Computed values

GGA-PBEsol predicts that BaVN3 (Cmcm, no. 63) (16 GPa) (remark: without LO-TO splitting) has a highest Γ-point phonon frequency of 1309 cm^-1.